Computed values

At the HSE level, the CsSbF4 (100) surface (space group C2, No. 5) (film 7.5 angstroms in thickness) shows a surface ionization energy of 7.5 eV.

According to r²SCAN, NiBeAl3 (space group Cmcm) has a volume of 14 Å³/atom.

At the PBEsol+D3 level, MgGa2Te4 (space group P-42m, No. 111) shows an energy of formation of -0.4 eV/atom.

According to r2SCAN+U, BaCo2(AsO4)2 (space group R-3, No. 148) has a rms displacement along one axis at 0 K (Ba) of 0.042 Å, a rms displacement along one axis at 0 K (Co) of 0.041 Å, a rms displacement along one axis at 0 K (As) of 0.035 Å and a rms displacement along one axis at 0 K (O) of 0.059 Å.

At the r²SCAN level, Ca2MnCrN4 (space group Pmmn, No. 59) shows a states at the Fermi level of 0.053 per eV per atom.

At the r2SCAN with HSE06 band edges level, a sulfur substitutional on fluorine in KBOF2 (space group P21/c, No. 14) (on the 4e position, fractional coordinates 0.09, 0.72, 0.37) shows a unpaired electrons (charge +3) of 0.00, a unpaired electrons (charge +2) of 1, a unpaired electrons (charge +1) of 0.00, a unpaired electrons (charge 0) of 1 and a unpaired electrons (charge -1) of 0.00.

At the r2SCAN+rVV10 level, BiCdSe2I (space group C2/m, No. 12) (300 K) shows a frequency below which heat is carried (50%) of 26 cm-1 and a frequency below which heat is carried (90%) of 87 cm-1.

According to r²SCAN, Nb2RuTe4 (space group C2/m) has an energy of formation of -0.4 eV/atom.

At the r2SCAN+rVV10 level, TaNi3 (100) [Pmmn] on CoGa (110) [Pm-3m] shows a work of separation of 4.41 J/m², a shortest distance across of 2.41 Å and a contact potential of 0.02 eV.

According to r2SCAN+rVV10, P63/mmc Ti2AlN(0001) on Fm-3m PaN(111) has a work of separation of 4.24 J/m², a shortest distance across of 1.92 Å and a contact potential of 0.390 eV.

At the r²SCAN level, LiPtGa2 (space group Fm-3m, No. 225) shows a wavelength (dip in reflectance) of 500 nm and a reflectance (dip in reflectance) of 40 %.

According to r²SCAN, Mn2RhGe (space group F-43m, No. 216) has a volume of 14 Å³/atom.

At the HSE level, rhombohedral KIO3 (space group R3m) shows a density of 3.866 g/cm³, a mean distance to the nearest neighbour of 2.026 Å, a lattice constant a of 6.276 Å and a mean distance from the K site to its 12 nearest neighbours of 3.246 Å. Experimentally, KIO3 (monoclinic) has a density of 3.89 g/cm³ (298 K).

At the HSE level, BaSrZnSe3 (space group Pnma) shows a computed least direct gap of 2.71 eV, a computed band gap with spin-orbit coupling of 2.58 eV and a computed least direct gap with spin-orbit coupling of 2.58 eV.

According to r2SCAN+U, Mg2MnO3 (space group Immm) has an energy of formation of -2.7 eV/atom.

At the r2SCAN+SOC level, AuAg4In3 (space group P-6m2, No. 187) shows a volume of 20 Å³/atom.

At the r²SCAN level, Mg2Pd4Zn3 (space group C2/m, No. 12) shows a permittivity at 633 nm (ε1) of -13 and a permittivity at 633 nm (ε2) of 11.

According to HSE, Al5SbAs4 (space group Immm, No. 71) has a computed band gap of 0.0 eV.

According to HSE12, ZrMoSnSe6 (space group P3m1) has a computed band gap of 0.0 eV.

At the r2SCAN+rVV10 level, HgIn2Se3S (space group P1, No. 1) shows a hole mass (at 18° from c) of 0.52 m_e, a hole mass (at 4° from [1−10]) of 0.72 m_e and a hole mass (along [11−1]) of 1.2 m_e.

At the r2SCAN+rVV10 level, CsTiSbO4 (space group P21/m, No. 11) shows an electrons per atom (filled shells, Cs 5p) of 5.9, a band centre from the valence band top (filled shells, Cs 5p) of -7.07 eV, an electrons per atom (filled shells, Ti 3d) of 2.1, a band centre from the valence band top (filled shells, Ti 3d) of -2.95 eV, an electrons per atom (filled shells, Sb 5s) of 1.4 and a band centre from the valence band top (filled shells, Sb 5s) of -5.72 eV.

According to r2SCAN with HSE06 band edges, a gallium-site vacancy in zinc-blende GaAs (space group F-43m, No. 216) (in the growth regime where the defect forms most readily) has a formation energy with Fermi level at valence band top (charge -1) of 3.23 eV, a formation energy with Fermi level at valence band top (charge -2) of 3.75 eV and a formation energy with Fermi level at valence band top (charge -3) of 4.44 eV.

At the GGA-PBEsol level, Cs2LiTlCl6 (space group Fm-3m, No. 225) ((001) biaxial strain, ε = +1.5%) shows a lowest optical phonon at the zone centre (negative if imaginary) of 31.36 cm⁻¹, a mean electronic relative permittivity of 3.502 and a long-wavelength refractive index (mean over directions) of 1.871.

According to HSE, Sb4GaNAs4 (space group I-4) (remark: without LO-TO splitting) has a top optical phonon of 404 cm-1.

At the GGA-PBEsol level, InGa5BN7 (space group R3m, No. 160) shows a lowest optical phonon at the zone centre (negative if imaginary) of 49.67 cm⁻¹.

According to r2SCAN+D4, C2CuN2Se2 (space group C2/m, No. 12) has a density of states within about 0.2 eV of the Fermi level of 0.223 states/eV per atom, a spin polarisation near the Fermi level of -16.10 % and a largest spin moment on one atom of 0.243 μB.

At the r2SCAN+rVV10 level, Fm-3m MgO(100) on R-3m RbTbS2(0001) shows a work of separation of 0.141 J/m², a shortest distance across of 3.80 Å and an interface dipole of 0.147 eV.

According to r2SCAN+rVV10 with HSE06 band edges, Fm-3m CsH(111) on Pmn21 Ag3PSe4(010) has a valence offset (film less substrate) of 1.25 eV and a conduction offset (film less substrate) of 3.15 eV.

At the GGA-PBEsol level, Zr2VW (space group R-3m, No. 166) shows a lattice constant a of 4.662 Å, a lattice constant c of 11.56 Å, a density of 9.551 g/cm³ and a mean distance to the nearest neighbour of 2.858 Å.

At the r²SCAN level, quaternary Heusler MnFeCoSi shows an absorption of a small sphere in water (400 to 700 nm) of 15 μm²/μm³ and an absorption of a small sphere in water (700 to 1350 nm) of 6.1 μm²/μm³.

At the r2SCAN+rVV10 level, Cs2HgNbBr6 (space group R-3m, No. 166) shows an energy above hull of 115 meV/atom, a cohesive energy of 3.11 eV/atom, a density of 4.07 g/cm³ and a formation energy with spin-orbit coupling of -1.307 eV/atom.

According to DD-r2SCANH, RbPbTlBr6 (space group P312, No. 149) ((11-20) biaxial strain, ε = +1.5%) has a computed band gap of 3.4 eV.